DFT results

Sn2CuLa8 [C2/m, #12]
functional: r²SCAN
energy above the convex hull: 32 meV per atom
cohesive energy per atom: 4.21 eV atom⁻¹
electronic DOS g(E_F): 0.96 per eV per atom
bare linear specific-heat coefficient γ_b: 25.0 mJ/(mol K²)
mass per unit volume: 6.61 g/cm³
SOC-corrected formation energy: -0.405 eV atom⁻¹

VMn2S6 [C2/m, #12]
functional: r2SCAN+rVV10
energy above the convex hull: 35 meV per atom
cohesive energy per atom: 4.22 eV atom⁻¹
electronic DOS g(E_F): 0.43 per eV per atom
bare linear specific-heat coefficient γ_b: 9.18 mJ/(mol K²)
mass per unit volume: 3.59 g/cm³

WPd3Pt4 [I4/mmm]
functional: r²SCAN
energy above the convex hull: 21 meV per atom
cohesive energy per atom: 5.55 eV atom⁻¹
electronic DOS g(E_F): 0.62 per eV per atom
bare linear specific-heat coefficient γ_b: 11.76 mJ/(mol K²)
mass per unit volume: 17.59 g/cm³
SOC-corrected formation energy: -0.165 eV atom⁻¹

UZrS4 [C2/m]
functional: r2SCAN+rVV10
energy above the convex hull: 76 meV per atom
cohesive energy per atom: 5.77 eV atom⁻¹
electronic DOS g(E_F): 0.33 per eV per atom
bare linear specific-heat coefficient γ_b: 4.62 mJ/(mol K²)
mass per unit volume: 5.02 g/cm³
SOC-corrected formation energy: -1.727 eV atom⁻¹